Calculated properties

compound & space group & system & method & remark & result \\
\hline
Co3Cu2Al8 & Cmmm & - & DFT (PBEsol) & - & density of states N(E) averaged over approximately EF ± 0.4 eV 0.386 states/eV per atom; VRH shear modulus G 73.64 GPa; VRH-averaged elastic modulus E 185.3 GPa; polycrystalline Poisson's ratio ν (Hill average) 0.258; longitudinal wave speed cL in a polycrystal 6.911 km s⁻¹; transverse elastic wave velocity in the polycrystal 3.947 km s⁻¹ \\
barium chromium fluoride (BaCrF6) & Fm-3m & 120° spin spiral & DFT (PBEsol) & - & magnetization M 0.00 μ_B/atom \\
TbAs (terbium arsenide) & Fm-3m & - & r2SCAN meta-GGA & - & ε2 at 3 eV excluding the intraband (Drude) term 9.3; ε2 at 5 eV excluding the intraband (Drude) term 9.4 \\
Ba3SeO6 & R-3 & - & r2SCAN shifted to the HSE06 gap & - & n(0) 1.93; ε∞ 3.72; refractive index at a wavelength of 589 nm 1.96; static electronic birefringence 0.012; birefringence (λ = 589 nm) 0.013; Abbe number Vd 43 \\
RhBi contact to gallium nitride (000-1) & - & - & r2SCAN meta-GGA & - & interfacial energy σ 1.85 J/m^2 \\
Cs3Li2PuBr9 & P-3m1 & - & r2SCAN+U & - & formation energy -1.86 eV per atom \\
V-Nb-Mo compound V6NbMo & Amm2 & - & DFT (PBEsol) & - & density of states N(E) averaged over approximately EF ± 0.2 eV 1.532 states/eV per atom; VRH shear modulus G 38.49 GPa; VRH-averaged elastic modulus E 108.6 GPa; polycrystalline Poisson's ratio ν (Hill average) 0.411; longitudinal wave speed cL in a polycrystal 5.845 km s⁻¹; transverse elastic wave velocity in the polycrystal 2.275 km s⁻¹ \\
TiWSe2Te2 & P3m1 & - & r2SCAN meta-GGA & doubtful: it includes the strain energy of another functional's geometry & formation energy -0.62 eV per atom \\
copper indium tin sulfide (CuIn4SnS8) & R3m & - & r2SCAN meta-GGA & - & bare Drude plasma energy 2.05 eV; minimum Drude plasma frequency over polarization directions 1.80 eV; lowest plasmon energy 16.71 eV; interband threshold energy Eib 0.51 eV; solar absorptance at zero transmittance 77 %; luminous transmittance of a 10 nm thick film 71 % \\
Mg-Pt-Au compound Mg5PtAu4 & P4/mmm & - & r2SCAN meta-GGA & - & ε2 at 3 eV excluding the intraband (Drude) term 3.8; ε2 at 5 eV excluding the intraband (Drude) term 2.6 \\
palladium nickel silicide (PdNi3Si4) & Amm2 & (100) in-plane biaxial strain of +1% & vdW-DF-cx & - & density of states N(E) averaged over approximately EF ± 0.2 eV 0.284 states/eV per atom \\
lithium silver osmium oxide (Li2Ag3OsO6) & C2/m & - & HSE06 hybrid DFT & - & max. abs. magnetic moment per Os atom (within atomic spheres) 0.42 μ_B \\
titanium nickel nitride (Ti4NiN2) & Cmcm & - & r2SCAN meta-GGA & - & C44 116 GPa; C55 138 GPa; C66 151 GPa \\
Sc-Au-In compound ScAuIn5 & P4/mmm & - & DFT (PBEsol) & - & bulk modulus B0 68 GPa \\
Ta4AlC2S & P-6m2 & - & r2SCAN meta-GGA & - & shortest Ta–C distance 2.18 Å; shortest Ta–S distance 2.58 Å; shortest Ta–Al distance 2.87 Å \\
BiSnSbO6 & P312 & N on O's site & r2SCAN with HSE06 band edges & - & zero-phonon energy for electron capture at a centre of charge 0 2.25 eV; Franck-Condon shift dFC for capture of an electron by a center of charge 0 1.06 eV; average phonon energy for electron capture in charge state 0 45 meV; lower-bound Huang-Rhys factor for capture of an electron by the defect with charge 0 23.7; classical barrier for electron capture by multiphonon emission at a center of charge 0 0.33 eV; photoluminescence peak energy for radiative recombination of a conduction-band electron with the defect in charge state 0 1.19 eV \\